At the r²SCAN level, Co₂ZrHfSb₂ (Pm) shows a Co–Sb nearest-neighbor distance of 2.60 Å, a Hf–Co nearest-neighbor distance of 2.61 Å and a Zr–Co nearest-neighbor distance of 2.62 Å.
At the r2SCAN with HSE06 band edges level, Ta vacancy in Ba2YTaO6 (I4/m) (in the growth that favours it most) (remark: further charges may be stable) shows a ΔEf(q = +3) with the Fermi energy at the VBM of 1.61 eV, a ΔEf(q = +2) with the Fermi energy at the VBM of 3.41 eV, a ΔEf(q = +1) with the Fermi energy at the VBM of 5.02 eV, a ΔEf(q = 0) with the Fermi energy at the VBM of 6.77 eV, a ΔEf(q = -1) with the Fermi energy at the VBM of 8.33 eV and a ΔEf(q = -2) with the Fermi energy at the VBM of 10.75 eV.
According to r²SCAN, BiCoSc₃ (P2₁/m) has a worst-axis ρ0λ of 64.9 ×10⁻¹⁶ Ω m².
At the HSE06 + spin-orbit coupling level, n-type carriers in InHg₂AgSe₄ (Cm) shows a Seebeck coefficient S at room temperature and doping concentration 1e+18 cm⁻³ of -139 μV K⁻¹ and a Seebeck coefficient S at room temperature and doping concentration 1e+19 cm⁻³ of -49 μV K⁻¹.
At the r2SCAN+U level, FeTlO₃ (Pnma) shows a mass density of 8.94 g/cc and an energy relative to competing phases of 30 meV/atom.
According to SevenNet-0 (machine-learned potential), BaSrHf2O6 (R3m) has an average volume per atom of 14.5 A^3/atom.
According to rSCAN, CuMg₂ (Fm3̄m) has a near-Fermi-level density of states (DOS, window half-width ≈ 0.2 eV) of 0.440 states/eV per atom and an average vF of 10.11 10⁵ m/s.
According to r2SCAN+U+rVV10, Ge₂MoF₈ (P1̄) has a distance to the convex hull of 106 meV/atom and a mass density of 4.19 g/cc.
At the r2SCAN with HSE06 band edges level, a N-on-S substitution (N(S)) in BeCd₃S₄ (P4̄3m) (remark: further charges may be stable) shows a number of unpaired spins in charge state +3 of 2, a number of unpaired spins in charge state +2 of 1, a number of unpaired spins in charge state 0 of 1 and a number of unpaired spins in charge state -1 of 0.00.
At the PBEsol+D3(BJ) level, Bi3AsSe3O4 (Amm2) shows a theoretical energy band gap of 0.35 eV.
According to HSE06+D3(BJ), TiS2 (R3m) (on the lattice of TiSe2) (remark: without LO-TO splitting) has a top zone-centre optical mode of 383 cm^-1.
At the r²SCAN level, Hg₅S₃Te₂ (I4̄m2) (on the lattice of Cd5S3Te2) shows a ⟨dNN⟩ of 2.643 Å and a mean distance d_avg of the 4 nearest atoms from the Hg site of 2.665 Å.
At the r2SCAN+U level, Ni₂CuTeO₆ (P1) shows an electron effective mass along a direction 13° from [011] of 3.0 m_e, an electron effective mass along a direction 11° from [111̄] of 3.9 m_e and an electron effective mass at 23° from the normal to the ac plane of 25 m_e.
According to r2SCAN+rVV10, the (010) facet of TaTe₅ (Cmcm) has an E_vac − EF of 4.19 eV.
According to r2SCAN with HSE06 band edges, an O-on-P substitution (O(P)) in RuP₃ (P1̄) (site 2i at 0.18 0.05 0.94) (remark: further charges may be stable) has an emission bandwidth at room temperature for hole capture by a center of charge 0 of 0.25 eV.
According to r²SCAN, scheelite-type TaTbO₄ has a mass density of 8.98 g/cc and an energy relative to competing phases of 15 meV/atom.